Q: What does TM give for Pt4CuAuIn2 [No. 123] (1 + 1 superlattice)?
A: The N(E) within ~0.4 eV of EF is 0.280 states/eV per atom.

Q: What does r2SCAN+rVV10 give for In6GaN2As5 [No. 8]?
A: The N(E) within ~0.4 eV of EF is 0.096 states/eV per atom.

Task: estimate the r²SCAN result for La3Sb2S [No. 164].
Answer: N(E) within ~0.4 eV of EF 0.340 states/eV per atom

Task: estimate the r2SCAN+rVV10 result for a substitutional Ti impurity at the In site (Ti_In) in phi-AgIn2 [No. 140] (1 in 16).
Answer: N(E) within ~0.4 eV of EF 0.432 states/eV per atom, spin polarization near the Fermi level 12.11 %, cell spin magnetic moment 1.64 μ_B and largest local magnetic moment (spin contribution) 1.448 μ_B

Q: What does HSE give for Sc3GeTe2 [No. 70]?
A: The N(E) within ~0.4 eV of EF is 0.341 states/eV per atom.

Q: What does GGA-PBEsol give for a substitutional Pd impurity at the Cr site (Pd_Cr) in CrIr3 [No. 221] (1 in 8)?
A: The N(E) within ~0.4 eV of EF is 0.838 states/eV per atom, the spin polarization near the Fermi level is 21.37 %, the cell spin magnetic moment is 6.54 μ_B and the largest local magnetic moment (spin contribution) is 1.678 μ_B.

Q: What does HSE give for Ta2AgCuAl2 [No. 6] (remark: doubtful: the average over energy may be far from the value at the Fermi level itself, and can even change the other way)?
A: The N(E) within ~0.4 eV of EF is 0.408 states/eV per atom.

Task: estimate the LAK result for Ir2SnGeSe8 [P-1].
Answer: N(E) within ~0.4 eV of EF 0.591 states/eV per atom

Q: What does optB86b-vdW give for AuCu4In2Sn [No. 25]?
A: The N(E) within ~0.4 eV of EF is 0.371 states/eV per atom.

Task: estimate the r²SCAN result for TaNbS4 [No. 164] (+2% biaxial strain in the (0001) plane, other dimensions held).
Answer: N(E) within ~0.4 eV of EF 0.679 states/eV per atom

Q: What does r²SCAN give for a substitutional N impurity at the B site (N_B) in W2B (ditungsten boride) [No. 140] (1 in 8)?
A: The N(E) within ~0.4 eV of EF is 0.501 states/eV per atom.

Q: What does r²SCAN give for Ta8Nb2Pd [C2/m]?
A: The N(E) within ~0.4 eV of EF is 0.917 states/eV per atom.

Task: estimate the N12 result for TaNbNi [No. 65].
Answer: N(E) within ~0.4 eV of EF 0.861 states/eV per atom and maximum zone-centre phonon frequency ω_max of the modelled cell 248.7 1/cm

Q: What does GGA-PBEsol give for Os9O10 [No. 2] (on the lattice of Fe9O10)?
A: The N(E) within ~0.4 eV of EF is 0.512 states/eV per atom.

Task: estimate the GGA-PBEsol result for Ni3PdGa8 [No. 221] (remark: doubtful).
Answer: N(E) within ~0.4 eV of EF 0.357 states/eV per atom

Task: estimate the vdW-DF2 result for a substitutional Sn impurity at the Si site (Sn_Si) in ZrCo3Si2 [No. 191] (1 in 12).
Answer: N(E) within ~0.4 eV of EF 0.701 states/eV per atom

Task: estimate the WC result for Y6AlGaSe4 [C2/m].
Answer: N(E) within ~0.4 eV of EF 0.292 states/eV per atom

Task: estimate the GGA-PBEsol result for Mn3Co2Ni7 [No. 47] (at 4 GPa).
Answer: N(E) within ~0.4 eV of EF 1.289 states/eV per atom, spin polarization near the Fermi level 22.50 % and largest local magnetic moment (spin contribution) 2.742 μ_B

Q: What does GGA-PBEsol give for a neutral S-site vacancy (v_S) in V4C2PS [No. 187] (32-atom cell)?
A: The N(E) within ~0.4 eV of EF is 0.558 states/eV per atom.

Q: What does GGA-PBEsol give for a substitutional Mo impurity at the Ti site (Mo_Ti) in HfTiMn4 [No. 216] (1 in 4)?
A: The N(E) within ~0.4 eV of EF is 1.305 states/eV per atom, the spin polarization near the Fermi level is 15.37 %, the cell spin magnetic moment is 9.49 μ_B and the largest local magnetic moment (spin contribution) is 0.699 μ_B.

Q: What does r2SCAN+rVV10 give for Sc3Co6ZnIn2 [No. 12]?
A: The N(E) within ~0.4 eV of EF is 0.589 states/eV per atom.

Task: estimate the GGA-PBEsol result for a substitutional Zn impurity at the Al site (Zn_Al) in Sr3Ga2Al2 [No. 12] (1 in 8).
Answer: N(E) within ~0.4 eV of EF 0.691 states/eV per atom

Q: What does r2SCAN+SOC give for a substitutional Cd impurity at the Sb site (Cd_Sb) (5-fold site) in Ca2Rh4InSb3 [No. 21] (1 in 9)?
A: The N(E) within ~0.4 eV of EF is 0.545 states/eV per atom.

Q: What does r²SCAN give for a substitutional Pt impurity at the Pd site (Pt_Pd) in Pd3In7 [No. 229] (1 in 12)?
A: The N(E) within ~0.4 eV of EF is 0.218 states/eV per atom.

Task: estimate the N12 result for hcp palladium [No. 194].
Answer: N(E) within ~0.4 eV of EF 1.968 states/eV per atom

Q: What does mBEEF give for Zr2Ti3VC6 [P4/mmm]?
A: The N(E) within ~0.4 eV of EF is 0.260 states/eV per atom.

Task: estimate the GGA-PBEsol result for W substituting for V in VAu3 [Pmmn] (1 in 8).
Answer: N(E) within ~0.4 eV of EF 0.857 states/eV per atom, spin polarization near the Fermi level 11.12 %, cell spin magnetic moment 2.224 μ_B and largest local magnetic moment (spin contribution) 2.072 μ_B

Q: What does HSE give for a neutral N interstitial in HfRh2Ga [P4/mmm] (32-atom cell)?
A: The N(E) within ~0.4 eV of EF is 0.292 states/eV per atom.

Task: estimate the TM result for a substitutional N impurity at the O site (N_O) (next to 1 Ti and 2 W) in HfWTi2O8 [No. 115] (12.5% N).
Answer: N(E) within ~0.4 eV of EF 0.394 states/eV per atom

Task: estimate the r²SCAN result for Fe6ScAlN [No. 123] (2 + 2 superlattice).
Answer: N(E) within ~0.4 eV of EF 0.731 states/eV per atom, spin polarization near the Fermi level -45.44 % and largest local magnetic moment (spin contribution) 2.643 μ_B

Q: What does BLYP give for LaRuIrAsP [No. 21]?
A: The N(E) within ~0.4 eV of EF is 0.530 states/eV per atom.

Task: estimate the r2SCAN+D4 result for BaMg6Ag3Au [P-6m2].
Answer: N(E) within ~0.4 eV of EF 0.505 states/eV per atom